Simulation summary

With r²SCAN, we obtain for KClO₃ [Pnma] a unit cell volume of 340.8 Å³ and a number of formula units Z of 4. Calculations on HAlO2 [Cmc21] with r2SCAN+rVV10 yield a conventional cell volume of 126.7 Å³, a number of atoms in the cell of 16 and a volume per atom of 7.918 Å³. Calculations on V₃Cr [Fm3̄m] with PBE yield a cell volume of 206.1 Å³ and a number of atoms in the cell of 16. Calculations on LaYO3 [P3m1] with SevenNet-l3i5 (machine-learned potential) yield a unit-cell volume (Z = 1) of 76.53 Å³.